HSE06+D3 gives cubic zinc polonide in F-43m, #216 a unit cell volume of 243.0 Å³, a number of formula units Z of 4 and a volume per atom of 30.37 Å³. PET-OMat-S (machine-learned potential) gives tetragonal AgInSiTe4 in I-4, #82 a unit cell volume of 466.0 Å³, a number of atoms in the cell of 14 and a volume per atom of 33.28 Å³.